Simulation summary

When Pd4SnSb (P4mm) is calculated with DFT-HSE06, the volume of the conventional unit cell is 106.1 Å³, the number of formula units Z is 1 and the volume per atom is 17.69 Å³. We ran r2SCAN+rVV10 on monoclinic CsAcHfS<sub>4</sub> (P2<sub>1</sub>/m) and found that its unit cell volume is 453.7 Å³ and its number of atoms in the cell is 14. When hexagonal V<sub>2</sub>Co<sub>9</sub>Ni<sub>3</sub>As<sub>7</sub> (P-6) is calculated with DFT-PBE, the volume of the conventional unit cell is 267.5 Å³, the number of formula units Z is 1 and the volume per atom is 12.74 Å³. When trigonal Mn<sub>2</sub>AlO<sub>6</sub> (P-31m) is calculated with DFT-PBEsol, the conventional cell volume is 79.79 Å³ and the number of atoms in the cell is 9. We ran PET-OMAD-S (machine-learned potential) on rhombohedral Mg<sub>4</sub>TeSe<sub>3</sub> (R3m) and found that its cell volume (hexagonal axes) is 667.9 Å³, its number of formula units Z is 3 and its volume per atom is 27.83 Å³. We ran PET-OMat-S (machine-learned potential) on rhombohedral ordered In<sub>0.8</sub>Ga<sub>0.2</sub>Sb (R3m) and found that its unit-cell volume (hexagonal axes) is 1058 Å³, its number of atoms in the cell is 30 and its volume per atom is 35.28 Å³. We ran r2SCAN+U+rVV10 on trigonal V<sub>3</sub>ICl<sub>7</sub> (P3m1) and found that its unit cell volume (11 atoms) is 275.1 Å³. We ran r2SCAN-L on pyrite-type platinum diantimonide and found that its unit cell volume is 280.8 Å³ and its number of formula units Z is 4. We ran MACE-MPA-0 (machine-learned potential) on orthorhombic ordered Cs<sub>0.5</sub>Rb<sub>0.5</sub>NaZr<sub>0.5</sub>Ti<sub>0.5</sub>O<sub>3</sub> (Amm2) and found that its volume of the unit cell (24 atoms) is 413.9 Å³ and its volume per atom is 17.25 Å³. When tetragonal LiAu<sub>5</sub>Al (P4/mmm) is calculated with DFT-PBEsol, the unit-cell volume is 118.3 Å³ and the number of atoms in the cell is 7. When tetragonal Hf<sub>4</sub>Ti<sub>2</sub>OsRu (P4/mmm) is calculated with SevenNet-l3i5 (machine-learned potential), the unit cell volume (8 atoms) is 146.7 Å³. When orthorhombic Ti<sub>3</sub>Ir<sub>2</sub>NiGaSi<sub>2</sub> (Amm2) is calculated with DFT (LDA), the unit-cell volume (18 atoms) is 244.3 Å³ and the volume per atom is 13.57 Å³. When PdGeSb (P21/c) is calculated with DFT-r2SCAN, the unit-cell volume (Z = 4) is 245.8 Å³. We ran SevenNet-l3i5 (machine-learned potential) on rhombohedral Al<sub>4</sub>HfZrC<sub>5</sub> (R3m) and found that its cell volume V (hexagonal axes) is 398.2 Å³ and its number of atoms in the cell is 33. We ran DFT-r2SCAN on corundum-type Mg<sub>4</sub>Ta<sub>2</sub>O<sub>9</sub> and found that its cell volume is 323.1 Å³ and its number of atoms in the cell is 30. When trigonal ordered Ga<sub>0.5</sub>Al<sub>0.5</sub>As<sub>0.5</sub>Sb<sub>0.5</sub> (P3m1) is calculated with PBE+D4, the unit-cell volume (4 atoms) is 102.4 Å³. We ran TM on BaRh3Cu2 (P6/mmm) and found that its cell volume is 102.3 Å³ and its number of atoms in the cell is 6. We ran DFT (LDA) on TaAs (P63/mmc) and found that its cell volume (Z = 2) is 83.58 Å³. We ran DFT-PBEsol on tetragonal K<sub>4</sub>I<sub>2</sub>BrCl (I4/mmm) and found that its unit cell volume is 535.9 Å³, its number of formula units Z is 2 and its volume per atom is 33.50 Å³. We ran GFN1-xTB (tight binding) on fcc platinum and found that its unit-cell volume (4 atoms) is 69.19 Å³. When tetragonal La<sub>2</sub>Co<sub>2</sub>AlSi (P4mm) is calculated with HISS, the unit cell volume (6 atoms) is 124.7 Å³. We ran HSE06+D3(BJ) on Ti4N4At3Br (Fmm2) and found that its conventional cell volume (Z = 4) is 958.5 Å³. When rhombohedral ordered Cd<sub>0.4</sub>Zn<sub>0.6</sub>S (R3m) is calculated with DFT (LDA), the cell volume V (hexagonal axes) is 625.1 Å³ and the number of atoms in the cell is 30. We ran DFT-r2SCAN on orthorhombic ordered Ba<sub>0.5</sub>Sr<sub>0.5</sub>ZrO<sub>3</sub> (Imm2) and found that its volume of the unit cell (20 atoms) is 288.5 Å³.